- HgIn2O2IBr2 (P-1): Meep, on r2SCAN+rVV10 with the gap of HSE06 wire grid polariser extinction ratio (ER) at 193 nm 16.9 dB, TM transmittance of the wire grid at 193 nm 35 %
- Nb3Ni4O24Sb4Ta (P1): Meep, on r2SCAN+U with the gap of HSE06 wire grid polariser extinction ratio (ER) at 193 nm 36.0 dB, TM transmittance of the wire grid at 193 nm 27 %